Formula	Theory	Conventional cell volume [Å³]	Number of atoms in the cell	Volume per atom [Å³]
rock salt titanium mononitride	CHGNet 0.3.0 (machine-learned potential)	76.64	8	9.580